DFT results

Within r²SCAN+U shifted to the HSE06 gap, orthorhombic CrAm2SbO7 in Imma is found to have a refractive index extrapolated to infinite wavelength of 2.17, an electronic contribution to the dielectric constant of 4.71, a 589 nm refractive index of 2.30, a Δn (long-wavelength limit) of 0.066, an optical birefringence at 589 nm of 0.097 and an energy at which direct absorption first reaches 1 per micrometre of 2.56 eV.